Computed values

Q: What does HSE06 hybrid DFT give for trigonal Ga2Ni2ScCa (P-3m1)?
A: The conventional cell volume (Z = 1) is 108.5 Å³.

Q: What does revPBE give for trigonal ordered Cd0.5Zn0.5O (P3m1)?
A: The conventional cell volume (4 atoms) is 58.80 Å³.